Computed values

Compound, Space group, Theory, Result
In3Te4, "R-3m, No. 166", r²SCAN+rVV10, volume of the unit cell (hexagonal axes) 650.6 Å³; number of atoms in the cell 21
BeCsPO4, "Pnma, No. 62", r²SCAN0, unit-cell volume (28 atoms) 391.4 Å³; volume per atom 13.98 Å³
C13H13ClCuN2O3, "P-1, No. 2", r²SCAN+rVV10, unit cell volume (Z = 2) 647.5 Å³
Rb3SeF, "Pm-3m, No. 221", HSE06 hybrid DFT, unit cell volume 158.4 Å³; number of formula units Z 1
MoVNaO6, "P-1, No. 2", r2SCAN meta-GGA, unit cell volume (Z = 2) 232.0 Å³
Ce2Mn2Zn15, R-3m, r2SCAN meta-GGA, cell volume (hexagonal axes) 921.7 Å³; number of atoms in the cell 57
ordered Al0.5In0.5P0.75As0.25, "P3m1, No. 156", AM05, volume of the unit cell (8 atoms) 188.4 Å³
Mg9Si5, R32, r2SCAN meta-GGA, volume of the unit cell (hexagonal axes) 1630 Å³; number of atoms in the cell 84
LaHBrI, "P3m1, No. 156", rev-vdW-DF2, volume of the unit cell (16 atoms) 438.0 Å³
FeNi3Ga12, Amm2, DFT (PBEsol), unit-cell volume 492.4 Å³; number of atoms in the cell 32; volume per atom 15.39 Å³
Ni2Y2GeSi, "P-6m2, No. 187", r2SCAN meta-GGA, unit-cell volume 110.5 Å³; number of formula units Z 1
Sn2Ge5C, "P3m1, No. 156", MACE-MPA-0 (machine-learned potential), conventional cell volume 186.7 Å³; number of atoms in the cell 8
SbAlSe3, "R3m, No. 160", HSE06+D3, unit-cell volume (hexagonal axes) 359.0 Å³; number of atoms in the cell 15
SbBAs2, "P-3m1, No. 164", r²SCAN+rVV10, unit-cell volume 157.8 Å³; number of formula units Z 2
Cu3Ni, "Cmmm, No. 65", EAM (force field), volume of the unit cell (8 atoms) 94.90 Å³
Tc2Ti2Sr3O11, "Cmm2, No. 35", r²SCAN+U, conventional cell volume (36 atoms) 436.3 Å³; volume per atom 12.12 Å³